{"compound": "TaMo6", "space_group": "R-3m", "method": "EAM (force field)", "remark": "without LO-TO splitting", "top zone-centre optical mode [cm-1]": 248}